Simulation summary

1. Bi3S6Sc (space group R-3), at T = 300 K: r²SCAN+rVV10 lattice thermal conductivity within one 100 nm grain (a) 1.1 W/(m K), lattice thermal conductivity within one 100 nm grain (b) 1.1 W/(m K), lattice thermal conductivity within one 100 nm grain (c) 0.87 W/(m K)